r2SCAN run on Ho3Os4Si13 [Pm-3n, cubic] (remark: 4f levels left out) finished: distance to the convex hull = 125 meV/atom, N(E_F) = 0.27 per eV per atom, unrenormalized Sommerfeld coefficient γ_0 = 12.8 mJ/(mol K²), crystallographic density D_x = 8.01 g/cc, heat of formation with spin-orbit effects included = -0.453 eV/atom
r2SCAN run on SrGaSn [P3m1, trigonal] finished: distance to the convex hull = 32 meV/atom, E_coh per atom = 3.23 eV/atom, N(E_F) = 0.37 per eV per atom, unrenormalized Sommerfeld coefficient γ_0 = 2.61 mJ/(mol K²), crystallographic density D_x = 5.30 g/cc, heat of formation with spin-orbit effects included = -0.604 eV/atom
r2SCAN run on Sr2AgAuO4 [C2/m, monoclinic] finished: C_V at 50 K = 49.6 J/(mol K), C_V at 100 K = 94.4 J/(mol K), C_V at 200 K = 147.2 J/(mol K), C_V at 298 K = 170.4 J/(mol K), C_V at 600 K = 191.2 J/(mol K), C_V at 1000 K = 196.8 J/(mol K)
r2SCAN+U run on Sr2FeAl3O8 [P2_1, monoclinic] finished: C_V at 50 K = 45 J/(mol K), C_V at 100 K = 109 J/(mol K), C_V at 200 K = 197 J/(mol K), C_V at 298 K = 251 J/(mol K), C_V at 600 K = 316 J/(mol K), C_V at 1000 K = 336 J/(mol K)
PET-OMAD-S (machine-learned potential) run on ordered ZnS0.5Te0.5 [P3m1, trigonal] finished: S_298.15 = 72.12 J/(mol K)
r2SCAN run on WFeSi [Pnma, orthorhombic] finished: distance to the convex hull = 94 meV/atom, E_coh per atom = 5.93 eV/atom, N(E_F) = 0.68 per eV per atom, unrenormalized Sommerfeld coefficient γ_0 = 4.80 mJ/(mol K²), crystallographic density D_x = 11.53 g/cc, heat of formation with spin-orbit effects included = -0.151 eV/atom
r2SCAN run on LiDySe2 [R-3m, rhombohedral] finished: C_V at 50 K = 35.2 J/(mol K), C_V at 100 K = 71.6 J/(mol K), C_V at 200 K = 91.2 J/(mol K), C_V at 298 K = 95.6 J/(mol K), C_V at 600 K = 98.8 J/(mol K), C_V at 1000 K = 99.6 J/(mol K)
r2SCAN run on Sc2CoPt9 [P4/mmm] finished: distance to the convex hull = 14 meV/atom, E_coh per atom = 6.10 eV/atom, N(E_F) = 0.72 per eV per atom, unrenormalized Sommerfeld coefficient γ_0 = 20.3 mJ/(mol K²), crystallographic density D_x = 17.18 g/cc, heat of formation with spin-orbit effects included = -0.748 eV/atom
r2SCAN run on NpRu2RhB2 [Cmmm, orthorhombic] finished: distance to the convex hull = 0.0 meV/atom, E_coh per atom = 6.39 eV/atom, N(E_F) = 0.52 per eV per atom, unrenormalized Sommerfeld coefficient γ_0 = 7.26 mJ/(mol K²), crystallographic density D_x = 11.93 g/cc, heat of formation with spin-orbit effects included = -0.584 eV/atom
r2SCAN run on Y2AgIn2 [Amm2, orthorhombic] finished: distance to the convex hull = 36 meV/atom, E_coh per atom = 3.70 eV/atom, N(E_F) = 0.71 per eV per atom, unrenormalized Sommerfeld coefficient γ_0 = 8.40 mJ/(mol K²), crystallographic density D_x = 6.93 g/cc
a learned potential, harmonic, at constant volume, without any electrons' part, on a structure that the potential relaxed and DFT didn't run on Bi3Fe2GaO9 [Cc, monoclinic] finished: MLIP harmonic C_V(298 K) = 303 J/(mol K)
r2SCAN run on YRh2Zn4 [P4_2/mnm, tetragonal] finished: distance to the convex hull = 38 meV/atom, E_coh per atom = 3.49 eV/atom, N(E_F) = 0.43 per eV per atom, unrenormalized Sommerfeld coefficient γ_0 = 7.07 mJ/(mol K²), crystallographic density D_x = 8.14 g/cc
r2SCAN run on Zr6CN3 [R3, rhombohedral] finished: distance to the convex hull = 86 meV/atom, E_coh per atom = 6.97 eV/atom, N(E_F) = 0.61 per eV per atom, unrenormalized Sommerfeld coefficient γ_0 = 14.5 mJ/(mol K²), crystallographic density D_x = 6.79 g/cc
PBEsol+DMFT run on NbSeS [P-3m1, trigonal], ordered P-3m1 structure with 25% unlike-atom pairs finished: linear specific heat coefficient γ = 5.820 mJ/(mol K²)
r2SCAN+rVV10 run on Bi2InSe4 [R-3m, rhombohedral] finished: distance to the convex hull = 65 meV/atom, E_coh per atom = 3.09 eV/atom, N(E_F) = 0.85 per eV per atom, unrenormalized Sommerfeld coefficient γ_0 = 14.00 mJ/(mol K²), crystallographic density D_x = 7.27 g/cc, heat of formation with spin-orbit effects included = -0.385 eV/atom
r2SCAN run on AuGa2 with 2/7 of the Au sublattice occupied by Cu finished: volume change relative to the constituent elements = -0.338 %, heat of formation = -0.187 eV/atom, energy relative to competing phases = -0.0035 eV/atom